Computed values

Cu5Zn (space group C2/m)
functional: r2SCAN meta-GGA
unit-cell volume: 141.1 Å³
number of atoms in the cell: 12

1T-VSe2 (space group #164)
functional: vdW-DF2
unit-cell volume (3 atoms): 70.23 Å³

TlCu2F7 (space group #74)
functional: r2SCAN+rVV10
unit-cell volume: 514.4 Å³
number of formula units Z: 4

Ba2ZrTiO6 (space group P4/mmm)
functional: rev-vdW-DF2
unit-cell volume: 141.1 Å³
number of formula units Z: 1
volume per atom: 14.11 Å³

Au4Si3 (space group R-3m)
functional: PBE+D3
remark: doubtful: it relaxed to a cell whose proportions differ from the given one's by over 8%
unit-cell volume (hexagonal axes, Z = 3): 382.8 Å³
volume per atom: 18.23 Å³

3R-MoSSe (space group R3m)
functional: r2SCAN+D3(BJ)
unit-cell volume (hexagonal axes, 9 atoms): 171.7 Å³

Ga2Al2SnO8 (space group #12)
functional: PET-OMAD-S (machine-learned potential)
unit-cell volume: 286.2 Å³
number of formula units Z: 2

Ag3TeS (space group #2)
functional: r2SCAN+rVV10
unit-cell volume: 218.0 Å³
number of atoms in the cell: 10

spinel Mg2GeO4
functional: r2SCAN meta-GGA
unit-cell volume (56 atoms): 561.1 Å³
volume per atom: 10.02 Å³

cubic Ag3PO4
functional: DFT (PBE)
unit-cell volume: 227.7 Å³
number of atoms in the cell: 16

Sr2AuO2I (space group #166)
functional: r2SCAN+D3(BJ)
unit-cell volume (hexagonal axes, 18 atoms): 440.2 Å³

Be2Si2Bi3Sb (space group #5)
functional: HSE06 hybrid DFT
unit-cell volume (16 atoms): 419.5 Å³
volume per atom: 26.22 Å³

TaWNb8 (space group #2)
functional: r2SCAN meta-GGA
unit-cell volume (Z = 1): 177.8 Å³

GePb2C2Sn (space group #156)
functional: DFT (PBE)
unit-cell volume: 137.3 Å³
number of formula units Z: 1

half-Heusler MnPtSn (space group F-43m)
functional: HSE12s
unit-cell volume (12 atoms): 246.5 Å³

Y3BiO6 (space group #148)
functional: MACE-MPA-0 (machine-learned potential)
unit-cell volume (hexagonal axes, 60 atoms): 961.0 Å³

Mg2Sc7InTiTe14Se2 (space group R3m)
functional: r2SCAN+rVV10
unit-cell volume (hexagonal axes, 81 atoms): 2502 Å³

Eu2RuH6 (space group #225)
functional: SevenNet-0 (machine-learned potential)
unit-cell volume: 422.9 Å³
number of formula units Z: 4

SiP (space group #166)
functional: r2SCAN+rVV10
unit-cell volume (hexagonal axes, 12 atoms): 245.6 Å³

KCuTcCl6 (space group P-31c)
functional: r2SCAN+rVV10
unit-cell volume: 466.4 Å³
number of formula units Z: 2

WP2 (space group #139)
functional: PBE+D3(BJ)
unit-cell volume (6 atoms): 79.91 Å³

InGaAl2P4 (space group #6)
functional: r2SCAN meta-GGA
unit-cell volume: 345.8 Å³
number of formula units Z: 2

Sc2O2S (space group #194)
functional: r2SCAN meta-GGA
unit-cell volume: 135.2 Å³
number of formula units Z: 2

Pd4Cu5 (space group #139)
functional: DFT (PBEsol)
unit-cell volume (18 atoms): 232.2 Å³
volume per atom: 12.90 Å³